With PBEsol+DMFT, we obtain for NbCoGa2 (P4/mmm, #123) (using the VCoGa2 cell parameters) an electronic specific heat coefficient C_el/T of 8.680 mJ/(mol K²).
With PBEsol+DMFT, we obtain for TiSe2 (P6_3/mmc, #194) an electronic specific heat coefficient C_el/T of 1.500 mJ/(mol K²).
Calculations on RhPdO2 (R-3m) (-1.6% uniaxial strain along [0001]) with PBEsol+DMFT yield an electronic specific heat coefficient C_el/T of 1.820 mJ/(mol K²).
With PBEsol+DMFT, we obtain for FeIr3 (P4/mmm) (+1.2% biaxial strain in the (110) plane) an electronic specific heat coefficient C_el/T of 15.632 mJ/(mol K²).
Calculations on MoSnS2Te2 (P-3m1, #164) with PBEsol+DMFT yield an electronic specific heat coefficient C_el/T of 6.438 mJ/(mol K²).
Calculations on a (110)-oriented surface of CoNiCuAl (F-43m, #216) (film thickness 4.0 Å) with PBEsol+DMFT yield an electronic specific heat coefficient C_el/T of 40.60 mJ/(mol K²).
With PBEsol+DMFT, we obtain for Ni6SnSb (Fm-3m, #225) (m/n superlattice, m = 1, n = 1) an electronic specific heat coefficient C_el/T of 11.872 mJ/(mol K²).
Calculations on CoIn2Cu2 (Fmmm) with PBEsol+DMFT yield an electronic specific heat coefficient C_el/T of 33.845 mJ/(mol K²).
Calculations on Zr2Hf3TiO2 (Imm2) with PBEsol+DMFT yield an electronic specific heat coefficient C_el/T of 10.592 mJ/(mol K²).
Calculations on MoReSi (P-62m, #189) with PBEsol+DMFT yield an electronic specific heat coefficient C_el/T of 4.347 mJ/(mol K²).
Calculations on a (110)-oriented surface of NiB (I4_1/amd, #141) (film thickness 5.2 Å) with PBEsol+DMFT yield an electronic specific heat coefficient C_el/T of 2.338 mJ/(mol K²).
With PBEsol+DMFT, we obtain for NbV2C2 (R-3m, #166) an electronic specific heat coefficient C_el/T of 7.560 mJ/(mol K²).
With PBEsol+DMFT, we obtain for Hf2ZrMoC4 (Pmmm, #47) (using the Ti2ZrMoC4 cell parameters) an electronic specific heat coefficient C_el/T of 7.272 mJ/(mol K²).
With PBEsol+DMFT, we obtain for La2OsRhSi4 (Amm2, #38) (ε_[100] = -2%, uniaxial) an electronic specific heat coefficient C_el/T of 9.112 mJ/(mol K²).
With PBEsol+DMFT, we obtain for Mo6Co7 (R-3m) (at 4.5 GPa) an electronic specific heat coefficient C_el/T of 54.35 mJ/(mol K²).
Calculations on a (001)-oriented surface of Fe3Si4 (C2/m, #12) (film thickness 13.3 Å) with PBEsol+DMFT yield an electronic specific heat coefficient C_el/T of 37.359 mJ/(mol K²).
Calculations on a (001)-oriented surface of CoNi2Sn4 (C2/m, #12) (film thickness 10.0 Å) with PBEsol+DMFT yield an electronic specific heat coefficient C_el/T of 9.737 mJ/(mol K²).
Calculations on PbTiS2Se2 (P3m1) (on the lattice of SnTiS2Se2) with PBEsol+DMFT yield an electronic specific heat coefficient C_el/T of 2.382 mJ/(mol K²).
With PBEsol+DMFT, we obtain for ZrNb2VN4 (Imm2, #44) an electronic specific heat coefficient C_el/T of 11.648 mJ/(mol K²).
With PBEsol+DMFT, we obtain for LaNiSb2 (P4/nmm) an electronic specific heat coefficient C_el/T of 7.088 mJ/(mol K²).
Calculations on ZrTaV2Ge2 (P4mm, #99) with PBEsol+DMFT yield an electronic specific heat coefficient C_el/T of 7.680 mJ/(mol K²).
Calculations on hexagonal VSi2 with PBEsol+DMFT yield an electronic specific heat coefficient C_el/T of 6.930 mJ/(mol K²). In the lab, it shows a Sommerfeld coefficient of 6.06 mJ/(mol K²) (low-temperature specific heat).
Calculations on a (11-20)-oriented surface of Nb4ZnSnC2 (P-6m2, #187) (film thickness 4.8 Å) with PBEsol+DMFT yield an electronic specific heat coefficient C_el/T of 13.712 mJ/(mol K²).
Calculations on GdFe2B2 (I4/mmm, #139) with PBEsol+DMFT yield an electronic specific heat coefficient C_el/T of 24.210 mJ/(mol K²).